First-principles data

crystal; theory; remark; result
hexagonal C(0001) grown on orthorhombic ScAlN2(010) [wurtzite (10-10)]; r²SCAN+rVV10; this method failed a lab check: work of separation; work of separation 0.55 J/m²
Fm-3m NaCl(100) on I4/mmm Nd2O2Te(101), fit 2; r²SCAN+rVV10; -; "work of separation 0.604 J/m²; shortest distance across 2.29 Å; interface dipole 1.12 eV"